Simulation summary

r2SCAN+rVV10 predicts that Y2ZrN2S2 [C2/m, no. 12] has a magnetic moment of 0.00 μB/formula unit.

r2SCAN+SOC gives infinite-layer CaFeO2 [P4/mmm, no. 123] (remark: other calculations of this phase find no net moment) a magnetic moment of 3.52 μB/formula unit.

r2SCAN+U+rVV10 gives Cs2MnBr5 [P4/mmm] a magnetic moment of 0.00 μB/formula unit.

r2SCAN+SOC gives CeAgCd2 [Fm-3m] (remark: other calculations of this phase find no net moment) a magnetic moment of 1.07 μB/formula unit.